Computed values

Co2Ta4B (Fd-3m, #227) | PBE (remark: another spin order may be lower) | magnetic moment per formula unit: 1.24 μB
Sr4Te3 (R-3m, #166) | rev-vdW-DF2 | magnetic moment per formula unit: 0.00 μB
B2 FeCo | PBEsol+SOC | total spin moment: 4.48 μB/formula unit
caesium hexafluorozirconate (P-3m1, #164) | r²SCAN | magnetic moment: 0.00 μB per formula unit
chalcopyrite zinc silicon diarsenide | r2SCAN+rVV10 | total spin moment: 0.00 μB per formula unit
Pt5Co2Mn (Fmm2, #42) | MGGAC (remark: another spin order may be lower) | total spin moment: 9.93 μB/formula unit
AgLuCaTe3 (R3m, #160) | r²SCAN | magnetic moment per formula unit: 0.00 μB
Rh8MgY2Li (P-4m2, #115) | r²SCAN | total magnetic moment: 0.00 μB per formula unit
BiIn2Pu (P4/mmm, #123) | r²SCAN | magnetic moment per formula unit: 0.00 μB
ZnPt6Mn (P4/mmm, #123) | rMGGAC | total magnetic moment: 4.61 μB per formula unit
Cr3Zr6Hf4Ge (P6_3/mmc, #194) | PBE | magnetic moment: 0.00 μB/formula unit
CuMn2Ge2 (Pmma, #51) | r²SCAN | magnetic moment: 0.00 μB per formula unit
CuEr3SiS7 (P6_3, #173) | r²SCAN (remark: 4f moments left out) | magnetic moment: 0.00 μB per formula unit
RbNi2GaO6 (C2/m) | r2SCAN+U | magnetic moment: 0.00 μB per formula unit
MnSr2TeO6 (I4/m, #87) | PBEsol (remark: not the ground state) | total spin moment: 4.99 μB per formula unit
CrCs3Te3 (P6_3/mcm, #193) | r²SCAN (remark: the magnetic order is undecided) | total spin moment per formula unit: 3.00 μB
Li2Ra2S3O12 (P2_13, #198) | HSE06 | total magnetic moment: 0.00 μB/formula unit
PbInBa (P6_3/mmc, #194) | r2SCAN+rVV10 | net magnetic moment: 0.00 μB per formula unit
MgK2I2Br2 (I4/mmm, #139) | r²SCAN | magnetic moment per formula unit: 0.00 μB
Hf4SbO18As3 (Cm, #8) | r²SCAN | magnetic moment: 0.00 μB/formula unit
ScAl2CON (R-3m) | r²SCAN | total magnetic moment: 0.00 μB per formula unit
Co2ZrEr (Fm-3m, #225) | HISS (remark: another spin order may be lower) | net moment m per formula unit: 4.30 μ_B
Hg2Sb3Br (C2/c, #15) | r2SCAN+rVV10 | magnetic moment: 0.00 μB/formula unit
Pt2Ni3Th (Cmmm, #65) | r²SCAN | magnetic moment: 1.29 μB per formula unit
CaIrSb (Pnma) | r²SCAN | total magnetic moment: 0.00 μB/formula unit
Ti2RuC (P4/mmm) | r²SCAN | total magnetic moment per formula unit: 0.00 μB
IrCoF6 (R-3, #148) | PBEsol (remark: other calculations of this phase find no net moment) | magnetic moment: 4.0 μB per formula unit
Hg3MgAs16 (P2_1, #4) | r²SCAN | net magnetic moment: 0.00 μB/formula unit
AgFeY2 (P4/mmm, #123) | r2SCAN+SOC (remark: another spin order may be lower) | total magnetic moment: 1.06 μB per formula unit
TiC4 (R-3m, #166) | r²SCAN | magnetic moment per formula unit: 0.00 μB
Zn7WSm16Sb32 (I-42m, #121) | r2SCAN+rVV10 (remark: 4f moments left out) | magnetic moment: 0.00 μB per formula unit
Ga3Ta5 (P6_3/mcm, #193) | r²SCAN (remark: the magnetic order is undecided) | magnetic moment per formula unit: 0.33 μB